First-principles data

formula, symmetry, functional, result
GaAcO3 (gallium actinium oxide), R-3c, DFT-r2SCAN, conventional cell volume (hexagonal axes) 369.6 Å³; number of formula units Z 6
intermetallic Ru2CuAl, Fm-3m, HISS, conventional cell volume 204.0 Å³; number of formula units Z 4